Calculated properties

compound	space group	theory	remark	result
AgGaCr2O8	P-3	r²SCAN shifted to the HSE06 gap	-	photon energy at which the direct absorption coefficient reaches 1 μm⁻¹ 3.23 eV; computed absorption onset relative to the band gap 0.14 eV; photon energy at which the direct absorption coefficient reaches 10 μm⁻¹ 3.32 eV; 589 nm absorption coefficient due to k-conserving transitions 0.00 per μm; photovoltaic efficiency limit of a 0.5 μm film from direct optical transitions 2.6 %
LaPdIn2	Cmcm, orthorhombic	r2SCAN	-	bare intraband plasma frequency ħω_p 3.28 eV; minimum unscreened plasma energy over polarizations 3.12 eV; position of the lowest plasmon resonance 12.06 eV; localised surface plasmon Q factor (−ε1/ε2) for 633 nm light 0.07; αs (opaque sample) 43 %; luminous transmittance T_lum for a 10 nm thin film 23 %
ZnAl2P2S	Pca2_1, orthorhombic	r2SCAN	-	magnetic moment 0.0 Bohr magnetons per atom
Sc7InN8	I4/mmm, tetragonal	r2SCAN	without LO-TO splitting	highest-frequency Γ mode without LO–TO splitting 635 1/cm
RbTl2PaF8	I-4m2, tetragonal	r2SCAN	-	in-plane (ab) hole effective mass 2.6 m_e
VCr3Se3S3	P1, triclinic	PBEsol+DMFT	not the ground state	highest long-lived on-site d-electron moment in the paramagnetic (PM) phase 3.130 Bohr magnetons; largest instantaneous d-electron local moment 3.353 Bohr magnetons
BiCuSnS4	Imma, orthorhombic	r2SCAN	-	centroid of the phonon DOS 172 1/cm; Debye temp. (from avg. phonon frequency) 329 K; largest phonon DOS gap 0 1/cm; phonon zero-point energy EZP 31.9 meV/atom; isochoric specific heat capacity (298 K) 0.314 J g⁻¹ K⁻¹
Zr2AuGe2	P4/mbm, tetragonal	r2SCAN	-	real permittivity ε′ at 633 nm 8.4; ε2 at 633 nm 20
ScPdSn	P-62c, hexagonal	r2SCAN	-	modulus of elasticity in shear 55 GPa; E-modulus 143 GPa
SnTa3(PO4)6	R3, rhombohedral	r2SCAN	-	E_form -2.6 eV atom⁻¹
MgAl2O4 (magnesium aluminate)	Cm, monoclinic	r2SCAN	-	average Bader charge of Mg 1.75 e; average Bader charge of Al 2.58 e; average Bader charge of O -1.73 e
Ti3Ta2C4	P-3m1, trigonal	r2SCAN	-	E_form -0.9 eV atom⁻¹